DFT results

1. In2Ga4As3Sb3 (P31m), Pb_In, 1 in 6: PBEsol calculated highest occupied to lowest unoccupied eigenvalue gap 0.000 eV
2. Ca2Mg2CuP3 (P63/mmc), at 600 K: r2SCAN median mean free path (MFP) of heat-conducting phonons 8.3 nm, median v_g of heat-carrying phonons 2.9 km/s, median heat-carrier lifetime 3.2 ps
3. ZnGe2P (Pmm2): r2SCAN reflection dip wavelength λ_dip 700 nm, reflectivity at the bottom of the spectral dip 30 %
4. K2ScTlCl6 (R3), R3 order with 100% unlike pairs: r2SCAN calculated band gap 3.88 eV
5. ZrSnO4 (100) (I-4m2), 5.9 Å film: r2SCAN+D3(BJ)-ATM surface energy per unit area 1.17 J/m^2
6. Ca2Pd6GeB (R-3m): r2SCAN 2p orbital population per B atom (occupied states) 2.5, B 2p-band center vs. E_F (occupied states) -4.40 eV
7. CoSO4 (Pnma): r2SCAN+U and HSE06 highest infrared-active longitudinal optical mode frequency 1246 cm-1
8. Ti4CoC2 (Cmcm): r2SCAN logarithmic volume derivative of the magnetic moment 7.12, incompressibility K 192 GPa
9. CdZn4S5 (10-10) (P3m1), terminated by Zn5S5 over Cd2Zn3S5, from the bulk band edges: r2SCAN surface IP 6.12 eV
10. 1T-TaS2/1L-GeSe: r2SCAN+rVV10 work of adhesion W_adh for rigid separation 0.361 J/m^2, vertical distance between the monolayer and the surface 3.14 Å, work function Φ of the contact 5.19 eV
11. ScInSe2 (R3m): PBEsol average volume per atom 24.3 Å3/atom
12. Mg2CdZnTe4 (Amm2), Cu_Cd, 1 in 4: r2SCAN ΔE_sub 1.64 eV
13. Ag2ZnSnTe4 (I-4), hole trapped by its own lattice distortion: r2SCAN+rVV10 (remark: no self-trapped carrier was found) self-trapping energy E_ST 0.00 eV
14. NbCo2 (Fd-3m): PBEsol+DMFT highest long-lived on-site d-electron moment in the paramagnetic (PM) phase 0.236 μB, maximum short-time (τ = 0) d-shell moment 1.753 μB
15. Ca2NiRhGa (Imm2): r2SCAN modulus of the nickel nuclear quadrupole coupling e²Qq/h 23.1 MHz, highest nuclear quadrupole resonance frequency of nickel 11.7 MHz, V_zz(Rh) -11.1 ×10²¹ V/m², EFG asymmetry (Rh) 0.56, V_zz(Ga) 11.6 ×10²¹ V/m², EFG asymmetry (Ga) 0.33
16. InxAl1−xN (x = 0.883) (P63mc), random mixed crystal: HSE06 bandgap calculated with spin–orbit coupling (SOC) 1.07 eV, calculated band gap bowing parameter 1.73 eV
17. SnSe2 (R-3m): vdW-DF3-opt2 formation enthalpy -0.32 eV atom⁻¹ [experiment: SnSe2 (P-3m1): formation enthalpy = -124.7 kJ/mol (298 K)]
18. RbSrPO4 (P21/m): r2SCAN shifted to the HSE06 gap n_b(589 nm) 1.58, n at 589 nm along the indicatrix axis 28° from the crystallographic c axis 1.58, principal refractive index at 589 nm (12° from a) 1.60
19. PtAu2AgIn2 (R3m), at 4.5 GPa: HSE06 average volume per atom 20.5 Å3/atom
20. CaLaAsTe (R3m), at 300 K: r2SCAN+rVV10 wavenumber below which vibrational modes carry 50% of the heat current 55 cm-1, wavenumber below which vibrational modes carry 90% of the heat current 106 cm-1
21. U4Os7Si6 (I4/mmm): r2SCAN (remark: the magnetic order is undecided) maximum magnetic moment on an individual atom 2.16 μB, saturation magnetisation μ_0M_s 0.32 T, magnitude of the spin polarisation of the Fermi-level density of states 11 %, magnetic energy difference ΔE = E_other − E_FM (lowest-energy other order) 1 meV per magnetic atom
22. Pd2Cu5Zn (Pbam): r2SCAN worst-axis ρ_0λ 14.0 ×10⁻¹⁶ Ω m²
23. CsAgO (I4/mmm), F_O, in the growth that favours it most: r2SCAN+rVV10 with HSE06 band edges formation energy with the Fermi level at midgap 2.21 eV
24. CoAlGe2Te6 (R3): r2SCAN+rVV10 formation enthalpy -0.19 eV atom⁻¹
25. Pd7AuTe2 (I4/mmm): r2SCAN volume-specific absorption cross-section σ_abs/V of a small sphere in H₂O (400–700 nm) 19 μm²/μm³, volume-specific absorption cross-section σ_abs/V of a small sphere in H₂O (700–1350 nm) 5.5 μm²/μm³
26. PdAu2Zn2 (R-3m), at 6 GPa: SevenNet-0 (machine-learned potential) minimum optical phonon frequency ω_min at the Γ point (imaginary modes negative) 72.74 cm-1
27. Nb14WIn (P4/mmm): r2SCAN volume-specific absorption cross-section σ_abs/V of a small sphere in H₂O (400–700 nm) 13 μm²/μm³, volume-specific absorption cross-section σ_abs/V of a small sphere in H₂O (700–1350 nm) 3.2 μm²/μm³
28. VNiGa (I4mm): r2SCAN R at λ = 450 nm 52 %, R at λ = 550 nm 54 %, R at λ = 633 nm 53 %, R at λ = 650 nm 54 %
29. Sr2Ag3In4Sn (P-4m2): r2SCAN Poisson's ratio ν 0.36, crystal density 6.87 g/cm³, incompressibility K 50.6 GPa
30. C12H14Cl6N2Pu (P-1): r2SCAN+rVV10 energy above hull (E_hull) 133 meV/atom, atomization energy per atom 4.66 eV atom⁻¹, crystal density 2.37 g/cm³, SOC-corrected formation energy -0.482 eV atom⁻¹
31. CsBaVF6 (Imma): r2SCAN+U (remark: has imaginary modes; without LO-TO splitting) highest-frequency Γ mode without LO–TO splitting 544 cm-1
32. Er2O2S (P-3m1): r2SCAN ε(0) 12.9